{"formula": "K6Ir2O9", "sg": "Cmcm, No. 63", "xc": "DFT (r2SCAN)", "magnetic moment per formula unit [μB]": 0.00}